Q: What does r2SCAN+U give for Cr$_4$F$_{11}$O (P1)?
A: The magnetization M is 0.0 Bohr magnetons per atom.

Task: estimate the HSE06+D3 result for Bi$_3$Ga$_2$IrO$_9$ (P$\bar{3}$).
Answer: magnetization M 0.0 Bohr magnetons per atom